Simulation summary

We ran r²SCAN+rVV10 shifted to the HSE06 gap on UHBr<sub>6</sub> (P-1) and found that its n(0) is 2.01, its electronic dielectric constant is 4.06, its refractive index at a wavelength of 589 nm is 2.11, its birefringence in the long-wavelength limit is 0.254, its birefringence at 589 nm is 0.294 and its reciprocal dispersive power is 13.

When PtCo<sub>2</sub>W (I-4m2) is calculated with DFT-r2SCAN, the W-site V<sub>zz</sub> is 3.31 ×10²¹ V/m² and the W quadrupolar asymmetry parameter η<sub>Q</sub> is 0.00.